Computed values

compound	space group	theory	result
RuTiCa<sub>2</sub>O<sub>6</sub>	P4/mmm, tetragonal	PBEsol	volume of the conventional unit cell (10 atoms) 113.7 Å³; volume per atom 11.37 Å³
YSeH	P-6m2, hexagonal	PW91	unit cell volume 50.08 Å³; number of atoms in the cell 3
AuLa<sub>2</sub>Ge	Fm-3m, cubic	r2SCAN	unit cell volume (Z = 4) 429.6 Å³; volume per atom 26.85 Å³
Al<sub>2</sub>NiCo	P4/mmm, tetragonal	r2SCAN	volume of the unit cell (4 atoms) 46.03 Å³; volume per atom 11.51 Å³
indium monosulfide	Pnnm, orthorhombic	PET-OMAD-S (machine-learned potential)	cell volume V (8 atoms) 184.5 Å³
Hf4ZrAg5	P4/mmm	PET-OMat-S (machine-learned potential)	conventional cell volume 195.8 Å³; number of formula units Z 1
CsGeBrCl<sub>2</sub>	Cm, monoclinic	PBE	unit cell volume (10 atoms) 352.2 Å³
CrNi9Cu2	P4/mmm	r2SCAN	unit cell volume 129.1 Å³; number of formula units Z 1; volume per atom 10.76 Å³